DFT results

| formula | space group | theory | result |
|---|---|---|---|
| Sc3B | R-3m | PBEsol | cell volume (hexagonal axes, Z = 3) 236.8 Å³; volume per atom 19.74 Å³ |
| cubic PdCd3 | Pm-3m, cubic | MACE-MPA-0 (machine-learned potential) | unit cell volume (4 atoms) 77.21 Å³; volume per atom 19.30 Å³ |
| hexagonal Pt2SnBi | P-6m2, hexagonal | r2SCAN | volume of the unit cell (4 atoms) 86.52 Å³ |
| β-tantalum oxynitride | P21/c, monoclinic | HSE06 | unit cell volume 127.2 Å³; number of atoms in the cell 12; volume per atom 10.60 Å³ |
| tetragonal Ba2PdCu3Sb4 | P-4m2, tetragonal | r2SCAN | unit cell volume (10 atoms) 238.8 Å³; volume per atom 23.88 Å³ |
| monoclinic Si3CoPt4 | C2/m, monoclinic | PBEsol | unit-cell volume (16 atoms) 220.5 Å³ |
| monoclinic Ca2Pb3O8 | C2/m, monoclinic | PBEsol | volume of the conventional unit cell 394.8 Å³; number of atoms in the cell 26 |
| rhombohedral Mg6ZnS7 | R-3m, rhombohedral | SevenNet-0 (machine-learned potential) | unit-cell volume (hexagonal axes) 741.2 Å³; number of formula units Z 3 |
| hexagonal KAs4O6I | P6/mmm, hexagonal | r2SCAN | cell volume (12 atoms) 225.0 Å³ |
| tetragonal TiVAl2 | P4/mmm, tetragonal | PBEsol | unit cell volume 59.16 Å³; number of formula units Z 1; volume per atom 14.79 Å³ |
| tetragonal lanthanum diantimonide | P4/nmm, tetragonal | HSE06 | cell volume V 180.9 Å³; number of formula units Z 2 |
| rhombohedral CH6BF4N3 | R3m, rhombohedral | HSE06+D3 | unit-cell volume (hexagonal axes, Z = 3) 404.1 Å³; volume per atom 8.981 Å³ |
| hexagonal MoReTe4 | P-6m2, hexagonal | r²SCAN+rVV10 | unit cell volume 156.7 Å³; number of formula units Z 1; volume per atom 26.12 Å³ |
| rhombohedral Co5Be3GeSi | R3m, rhombohedral | r2SCAN | volume of the unit cell (hexagonal axes) 569.4 Å³; number of formula units Z 6 |
| trigonal ZrV4Se10 | P-3m1, trigonal | rVV10 | cell volume (15 atoms) 328.4 Å³ |
| tetragonal Si3GeSn2 | I-4m2, tetragonal | PET-OMAD-S (machine-learned potential) | cell volume V 299.0 Å³; number of atoms in the cell 12 |
| rhombohedral HgSnF6 | R-3, rhombohedral | r²SCAN+rVV10 | volume of the conventional unit cell (hexagonal axes, 24 atoms) 348.2 Å³ |
| monoclinic BaAl4Se7 | Pc, monoclinic | rev-vdW-DF2 | conventional cell volume (Z = 2) 631.4 Å³ |
| trigonal In4Al2N3Sb3 | P3m1, trigonal | PET-OMat-S (machine-learned potential) | unit cell volume (Z = 1) 275.5 Å³ |
| tetragonal PdCu4 | I4/m, tetragonal | PBEsol | unit cell volume 121.5 Å³; number of atoms in the cell 10 |
| orthorhombic La8Ir24ZnGa15 | Cmm2, orthorhombic | r2SCAN | cell volume V (Z = 2) 1693 Å³; volume per atom 17.64 Å³ |
| trigonal Ba2Al3InO8 | P3, trigonal | PBEsol | unit-cell volume 219.9 Å³; number of formula units Z 1 |
| hexagonal silver hydride | P63/mmc, hexagonal | HISS | unit cell volume 42.34 Å³; number of atoms in the cell 4; volume per atom 10.59 Å³ |
| tetragonal magnesium cyanamide | I-42d, tetragonal | PET-OMAD-S (machine-learned potential) | unit cell volume (32 atoms) 442.0 Å³; volume per atom 13.81 Å³ |